First-principles data

1. Ce₄GePo₃ in I4/mmm: r2SCAN+rVV10 (remark: One compound that might be among its lowest competing phases, Ce10Po19 (structure by analogy, space group P4_2/n, with 58 atoms in its primitive cell), went uncalculated, so the energy above the hull may be too low) energy above hull 48 meV/atom
2. HgSbF₆ in P4₂/mcm: r2SCAN energy above hull 87 meV/atom, cohesive energy 3.16 eV/atom, density 5.59 g/cm³, formation energy with spin-orbit coupling -2.111 eV/atom
3. Ag₂AuSbS₄ in Pmn2₁: r2SCAN energy above hull 85 meV/atom, cohesive energy 3.05 eV/atom, density 5.75 g/cm³, formation energy with spin-orbit coupling -0.100 eV/atom
4. CaYGa₃O₇ in Cmm2: r2SCAN energy above hull 57 meV/atom, cohesive energy 5.54 eV/atom, density 4.71 g/cm³
5. post-aragonite SrCO3 in Pmmn: r2SCAN energy above hull 91 meV/atom, cohesive energy 5.96 eV/atom, density 4.22 g/cm³ [experiment: SrCO3 (strontianite, Pnma): density = 3.7 g/cm³ (298 K)]
6. RaSb in P6̄2m: r2SCAN+rVV10 energy above hull 13 meV/atom, cohesive energy 3.32 eV/atom, density 6.22 g/cm³, formation energy with spin-orbit coupling -1.089 eV/atom
7. BaCu4P10 in R3m: r2SCAN energy above hull 15 meV/atom, cohesive energy 3.77 eV/atom, density 4.08 g/cm³
8. YSc₂NpO₈ in Cmmm: r2SCAN energy above hull 88 meV/atom, cohesive energy 6.64 eV/atom, density 5.65 g/cm³, formation energy with spin-orbit coupling -3.403 eV/atom
9. RhSbTe in Pca21: r2SCAN energy above hull 0.0 meV/atom, cohesive energy 3.98 eV/atom, density 8.72 g/cm³, formation energy with spin-orbit coupling -0.551 eV/atom [experiment: RhSbTe (pyrite type): density = 8.96 g/cm³ (298 K, X-ray density)]
10. CaMg₂S₃ in P3̄m1: r2SCAN energy above hull 28 meV/atom, cohesive energy 4.30 eV/atom, density 2.64 g/cm³
11. C₁₄H₁₂BClN₂O₂ in C2/m: r2SCAN+rVV10 energy above hull 247 meV/atom, cohesive energy 5.20 eV/atom, density 1.48 g/cm³
12. BaGdZn₃GaO₇ in P6₃mc: r2SCAN energy above hull 0.0 meV/atom, cohesive energy 4.93 eV/atom, density 6.13 g/cm³
13. Sr₂(HF₂)(PF₆)F₂ in P1̄: r2SCAN energy above hull 14 meV/atom, cohesive energy 4.57 eV/atom, density 3.59 g/cm³
14. MgCd2PuO6 in R3: r2SCAN+U energy above hull 67 meV/atom, density 7.72 g/cm³
15. RbTl₂RuF₈ in P2/m: r2SCAN energy above hull 89 meV/atom, cohesive energy 3.69 eV/atom, density 5.11 g/cm³, formation energy with spin-orbit coupling -2.139 eV/atom
16. WFeGe in F4̄3m: r2SCAN energy above hull 75 meV/atom, cohesive energy 5.46 eV/atom, density 11.88 g/cm³, formation energy with spin-orbit coupling 0.060 eV/atom